Calculated properties

According to r2SCAN, HfZr₄TiSi₄ (P4/m) (remark: metallic, and in good metals electrons carry most of the heat) has a Pugh ratio (K/G) of 1.41, a longitudinal speed of sound of 6.53 km/s, a transverse acoustic velocity of 3.94 km/s, a mean sound velocity vm of 4.36 km/s, a T_Debye of 494 K and a minimum lattice thermal conductivity of 1.2 W/mK.
At the r2SCAN level, MoPd₅Au₂ (I4/mmm) (remark: metallic, and in good metals electrons carry most of the heat) shows a Pugh ratio (K/G) of 2.96, a longitudinal speed of sound of 4.45 km/s, a transverse acoustic velocity of 2.15 km/s, a mean sound velocity vm of 2.41 km/s, a T_Debye of 288 K and a minimum lattice thermal conductivity of 0.78 W/mK.
According to r²SCAN+rVV10, Ba2CuAs2 (C2/m) has a Pugh ratio (K/G) of 1.62, a longitudinal speed of sound of 3.94 km/s, a transverse acoustic velocity of 2.29 km/s, a mean sound velocity vm of 2.55 km/s, a T_Debye of 250 K and a minimum lattice thermal conductivity of 0.52 W/mK.
According to r²SCAN+rVV10, AuSbTe (C2/c) has a Pugh ratio (K/G) of 1.51, a longitudinal speed of sound of 2.81 km/s, a transverse acoustic velocity of 1.67 km/s, a mean sound velocity vm of 1.85 km/s, a T_Debye of 183 K and a minimum lattice thermal conductivity of 0.38 W/mK.